r2SCAN + SOC gives electrons in tetragonal MgMoO4 (magnesium molybdate) in I41/amd a thermoelectric power (TEP) at 600 K with doping of 1e+18 per cubic centimetre of -692 μV/K, a thermoelectric power (TEP) at 600 K with doping of 1e+19 per cubic centimetre of -495 μV/K, a thermoelectric power (TEP) at 600 K with doping of 1e+20 per cubic centimetre of -304 μV/K and a thermoelectric power (TEP) at 600 K with doping of 1e+21 per cubic centimetre of -152 μV/K.